Mg₂Pt₅Cu [I4/mmm, no. 139] was studied in r²SCAN, where its lightness (L*) equals 82, its a* (CIELAB colour) equals -1, its b* (CIELAB color) equals -1 and its C*ab equals 1. Y₂Pd₄AlSn₃ [P4̄m2, no. 115] was studied in r²SCAN, where its lightness (L*) equals 73, its a* (CIELAB colour) equals 5, its b* (CIELAB color) equals 6 and its C*ab equals 8. Within r²SCAN, Pd₆AgAu₅ [Cmmm, no. 65] is found to have a lightness (L*) of 82, an a* (CIELAB colour) of 1, a b* (CIELAB color) of 8 and a C*ab of 8. Within r²SCAN, As [Pm-3m] is found to have a lightness (L*) of 97, an a* (CIELAB colour) of 0.00, a b* (CIELAB color) of 0.00 and a C*ab of 0.00. Within r²SCAN, CaAuAl [Pnma] is found to have a lightness (L*) of 77, an a* (CIELAB colour) of 3, a b* (CIELAB color) of -4 and a C*ab of 5. Within r²SCAN, Pd₂CuGa [Fm3̄m, no. 225] is found to have a lightness (L*) of 79, an a* (CIELAB colour) of 1, a b* (CIELAB color) of 10 and a C*ab of 10. TiCoSi [P6̄2m, no. 189] was studied in r²SCAN, where its lightness (L*) equals 79, its a* (CIELAB colour) equals 0.00, its b* (CIELAB color) equals 1 and its C*ab equals 1. Within r²SCAN, TaNiIrGa [I4̄m2, no. 119] is found to have a lightness (L*) of 80, an a* (CIELAB colour) of -1, a b* (CIELAB color) of 5 and a C*ab of 5.